Calculated properties

Formula; Symmetry; System; Functional; Binding energy of one added H atom [eV]; Volume that one added H atom takes up [Å³]; Change of the cell's net moment with one H atom added [μB]
CrTi2N3; P4/nmm, tetragonal; H_i defect; r²SCAN; -2.23; 4.2; 0.29